First-principles data

With PBEsol, we obtain for B2AsSb in R3m (+3% strain applied along the [0001] axis) a mean transverse strain of -0.334 %. Calculations on Ba2CuO2Cl in R-3m (+1% uniaxial strain along [0001]) with PBEsol yield a mean transverse strain of -0.286 %. Calculations on Al3BN2P2 in P-4m2 (+0.8% strain applied along the [001] axis) with r2SCAN yield a mean transverse strain of -0.254 %. Calculations on ZrSiC2 in R3m (+1.5% strain applied along the [0001] axis) with PBEsol yield a mean transverse strain of -0.365 %. Calculations on Ba2FeSnO6 in P4/mmm (-1.5% strain applied along the [001] axis) with PBEsol yield a mean transverse strain of 0.397 %. With PBEsol, we obtain for AlBP2 in R3m (-2% strain applied along the [11-20] axis) a mean transverse strain of 0.360 %. With PBEsol, we obtain for GaAl2P3 in I-4m2 (-0.8% strain applied along the [001] axis) a mean transverse strain of 0.268 %. Calculations on α-GeTe in R3m (-2% uniaxial strain along [1-100]) with r2SCAN yield a mean transverse strain of 0.774 %.